Calculated properties

Crystal  Method  Minimum hole energy for impact ionisation [eV]
3C-BN (10 µm thick, doping 2e15 cm⁻³)  Golden-rule ionisation rates on PBE orbitals with energies corrected to HSE06  7.93